Computed values

Task: estimate the EAM (force field) result for PtAg (P-6m2).
Answer: volume of the conventional unit cell 30.95 Å³ and number of atoms in the cell 2

Q: What does DFT (r2SCAN) give for Ga5InN4 (R-3m)?
A: The volume of the unit cell (hexagonal axes) is 418.2 Å³, the number of atoms in the cell is 30 and the volume per atom is 13.94 Å³.